Calculated properties

[HSE06] C₁₁H₁₆N₂O₅S (#2): calculated band gap E_g = 3.03 eV